DFT results

| formula | space group | method | remark | result | experiment |
|---|---|---|---|---|---|
| Rb2PmSmTe4 | P2/m | HSE06 | 4f levels left out | theoretical smallest valence-to-conduction band separation at the same k-point 1.90 eV; theoretical E_gap with SO coupling 1.61 eV; theoretical smallest same-k valence-to-conduction gap with SOC 1.61 eV | - |
| stannite-type Cu₂CdSiTe₄ | - | HSE06+D3 | - | theoretical smallest valence-to-conduction band separation at the same k-point 1.48 eV; crystallographic density D_x 6.03 g/cm^3; decomposition energy ΔE_d (compound minus competing phases) -12 meV/atom | density = 5.86 g/cm³ (stannite, 300 K, X-ray) |